tetragonal ordered Mg₀.₅Hg₀.₅Te in P-4m2 was studied in r²SCAN+D4, where its enthalpy of mixing ΔH_mix from the F-43m end members HgTe and MgTe equals 13.83 meV/atom.